Computed values

LuRhH$_{6}$ (R-3m)
functional: GGA-PBEsol
density: 7.777 g/cm³
mean distance to the nearest neighbour: 1.727 Å
lattice constant a: 4.307 Å
lattice constant c: 11.32 Å
mean distance from the Lu site to its 12 nearest neighbours: 2.366 Å

BaMoO$_{4}$(110) surface (I4$_{1}$/amd), 2 O termination above BaMo, from the bulk band edges
functional: HSE
surface ionization energy: 8.48 eV

NbRhPd$_{2}$ (P4/mmm)
functional: r²SCAN
elastic constant (C11): 345 GPa
elastic constant (C12): 201 GPa
elastic constant (C13): 169 GPa
elastic constant (C33): 344 GPa
elastic constant (C44): 130 GPa
elastic constant (C66): 149 GPa

SrTa$_{2}$O$_{3}$(PO$_{4}$)$_{2}$ (R-3m)
functional: r2SCAN shifted to the HSE06 gap
refractive index at long wavelengths: 1.82
electronic permittivity: 3.31
refractive index at 589 nm: 1.86
birefringence at long wavelengths: 0.005
birefringence at 589 nm: 0.015
Abbe number: 30

Sc$_{6}$Zr$_{3}$Ti$_{7}$N$_{16}$ (R-3m), NM calculation
functional: r²SCAN
volume: 10.6 Å³ per atom

BaY$_{2}$PdO$_{5}$ (P4/mbm)
functional: r2SCAN shifted to the HSE06 gap
onset of direct absorption at 1 per μm: 4.10 eV
calculated onset above band gap: 0.20 eV
onset of direct absorption at 10 per μm: 5.01 eV
direct absorption at 589 nm: 0.00 per μm
efficiency of an ideal solar cell 0.5 μm thick by direct absorption: 0.0 %

Sr$_{3}$Ta$_{6}$Si$_{4}$O$_{26}$ (P-62m), H$_{\mathrm{i}}$ defect
functional: r2SCAN with HSE06 band edges
transition level above valence band (+1/-1): 4.31 eV
transition level below conduction band (+1/-1): 0.40 eV

Sc(HCO$_{2}$)$_{3}$ (R-3c)
functional: r2SCAN+rVV10
rms displacement along one axis at 298 K (Sc): 0.125 Å
rms displacement along one axis at 298 K (H): 0.211 Å
rms displacement along one axis at 298 K (C): 0.135 Å
rms displacement along one axis at 298 K (O): 0.177 Å

Y$_{3}$Sc$_{5}$O$_{4}$ (C2)
functional: GGA-PBEsol
volume: 16.8 Å³ per atom

CoCu$_{14}$In (Amm2)
functional: r²SCAN
states at the Fermi level per eV per atom of its element (Co 3d): 0.86
states at the Fermi level per eV per atom of its element (Cu 3d): 0.093
states at the Fermi level per eV per atom of its element (In 5s): 0.085
states at the Fermi level per eV per atom of its element (In 5p): 0.34

Sr3Au5 (Cmcm)
functional: r²SCAN
interband ε2 (0.5 eV): 55
interband ε2 (0.75 eV): 47
interband ε2 (1 eV): 25
interband ε2 (1.25 eV): 19
interband ε2 (1.5 eV): 14
interband ε2 (2 eV): 11

Ca2Ni16Zn (R3m)
functional: r²SCAN
net magnetic moment: 0.46 μB per atom

KLi3U4S12 (Im-3)
functional: r2SCAN shifted to the HSE06 gap
direct absorption at 589 nm: 0.00 per μm
efficiency of an ideal solar cell 0.5 μm thick by direct absorption: 11.8 %

CoIr$_{2}$Ga$_{3}$ (P4/mmm)
functional: r²SCAN
colour CIELAB (L*): 75
colour CIELAB (a*): 2
colour CIELAB (b*): 6
colour CIELAB (C*): 7

Co2Fe3Sb(PO4)6 (P1)
functional: r2SCAN+U
log moment slope with log volume: 0.03
hydrostatic bulk modulus: 142 GPa

2H-MoS$_{2}$
functional: full matrix elements in PBEsol, on HSE06's bands
electron mobility from full matrix elements: 200 cm²/(V s)
hole mobility from full matrix elements: 300 cm²/(V s)

Y$_{2}$TiIrSi$_{2}$ (P-4m2)
functional: PET-OMat-S (machine-learned potential)
remark: without LO-TO splitting
highest zone-center phonon frequency: 352 cm⁻¹

Rh2Pd3Bi4 (P63/mmc)
functional: r2SCAN+rVV10
volume: 20.6 Å³ per atom

Cs2AgNbS4 (Fddd), holes
functional: r2SCAN + spin-orbit coupling
Seebeck coefficient at 900 K (doping 1e+18 per cm³): 790 μV/K
Seebeck coefficient at 900 K (doping 1e+19 per cm³): 591 μV/K
Seebeck coefficient at 900 K (doping 1e+20 per cm³): 393 μV/K
Seebeck coefficient at 900 K (doping 1e+21 per cm³): 196 μV/K

CaPd$_{2}$Sn$_{2}$ (C2/m)
functional: r²SCAN
electrons per atom (filled shells, Pd 4d): 9.4
band centre from the Fermi level (filled shells, Pd 4d): -3.26 eV
electrons per atom (filled shells, Sn 5s): 1.5
band centre from the Fermi level (filled shells, Sn 5s): -7.57 eV
electrons per atom (filled shells, Sn 5p): 3.0
band centre from the Fermi level (filled shells, Sn 5p): -2.93 eV

BaSi2P2 (P42mc), holes
functional: r2SCAN + spin-orbit coupling
remark: The undoped crystal's own electrons and holes change the coefficient by 10 μV/K or more up to 10¹⁸ per cm³ at 900 K, and the second set's often at heavier doping and lower temperature too. Those values hang on the gap, and on giving electrons and holes the same relaxation time. r2SCAN usually makes a gap too narrow. HSE06 gives these bands a gap of 1.33 eV
Seebeck coefficient at 600 K (doping 1e+18 per cm³): 445 μV/K
Seebeck coefficient at 600 K (doping 1e+19 per cm³): 252 μV/K
Seebeck coefficient at 600 K (doping 1e+20 per cm³): 99 μV/K
Seebeck coefficient at 600 K (doping 1e+21 per cm³): 53 μV/K

Sn3GeTe4 (R3m), electrons
functional: r2SCAN + spin-orbit coupling
remark: The undoped crystal's own electrons and holes change the coefficient by 10 μV/K or more up to 10¹⁸ per cm³ at 300 K, up to 10¹⁹ at 600 K and up to 10²⁰ at 900 K, and the second set's often at heavier doping and lower temperature too. Those values, of which some even have their sign reversed, hang on the gap, and on giving electrons and holes the same relaxation time. r2SCAN usually makes a gap too narrow. HSE06 gives these bands a gap of 0.17 eV
highest power factor over relaxation time (300 K): 13 ×10¹⁰ W/(m K² s)
highest power factor over relaxation time (600 K): 51 ×10¹⁰ W/(m K² s)
highest power factor over relaxation time (900 K): 110 ×10¹⁰ W/(m K² s)

Co$_{3}$PtN (Pm-3m)
functional: r²SCAN
sizes of spin moments (with spin-orbit coupling, Co): 1.68 μB
sizes of spin moments (with spin-orbit coupling, Pt): 0.30 μB
net spin moment (with spin-orbit coupling): 5.53 μB per formula unit

Si2CGe (Cmm2), +2% uniaxial strain along [001]
functional: MACE-MPA-0 (machine-learned potential)
energy relative to the unstrained cell: 0.913 meV/atom
uniaxial stress, positive in tension: 0.978 GPa

MnV$_{3}$O$_{8}$ (Cm)
functional: r2SCAN+U
elastic constant (C46): -0.8 GPa

Sr$_{2}$Rh$_{3}$CuAs$_{4}$ (P-4m2)
functional: r²SCAN
field gradient Vzz (Sr): -1.01 ×10²¹ V/m²
field gradient's asymmetry (Sr): 0.05
quadrupole coupling size (Sr): 7.44 MHz
highest NQR line (Sr): 1.24 MHz
field gradient Vzz (Cu): 1.20 ×10²¹ V/m²
field gradient's asymmetry (Cu): 0.00

InSnTe (R-3m)
functional: r²SCAN
density: 5.37 g/cm³
energy above competing phases: 14 meV/atom
cohesive energy: 2.93 eV/atom

BaIr$_{2}$O$_{6}$(11-20) surface (R3)
functional: RPBE
adsorption energy of O by RPBE: 1.21 eV
adsorption energy of Cl by RPBE: -0.31 eV
adsorption energy of O less that of Cl by RPBE: 1.52 eV

Rb2ZrTe3 (P21/c)
functional: r2SCAN+rVV10
electrons per atom (filled shells, Rb 4p): 6.0
band centre from the valence band top (filled shells, Rb 4p): -11.32 eV
electrons per atom (filled shells, Zr 4d): 2.8
electrons per atom (filled shells, Te 5s): 1.8
band centre from the valence band top (filled shells, Te 5s): -10.09 eV
electrons per atom (filled shells, Te 5p): 4.8

MnPd$_{8}$Zn$_{2}$ (Immm)
functional: r²SCAN
volume: 15.0 Å³ per atom

YScGe (P4/nmm)
functional: r²SCAN
resistivity from phonons at 300 K (in the basal plane): 72.28 μΩ cm
resistivity from phonons at 300 K (along c): 76.28 μΩ cm
electron-phonon coupling constant λ: 0.299
electrons' mean free path at 300 K: 3.776 nm

NaCaLuF$_{6}$ (P3)
functional: vdW-DF-cx
remark: doubtful
hole mass (harmonic mean over directions): 6.551 m_e